* orthorhombic Sr3BaPBr5 (Imm2, no. 44): r2SCAN cell volume (Z = 2) 706.6 Å³
* MgCd3As8 (C222): PET-OMAD-S (machine-learned potential) cell volume 588.0 Å³, number of formula units Z 2
* orthorhombic iron monoaluminide (Imma, no. 74): PBEsol cell volume (Z = 4) 97.46 Å³, volume per atom 12.18 Å³
* BaSnS3 (Pnma): r2SCAN cell volume 498.0 Å³, number of atoms in the cell 20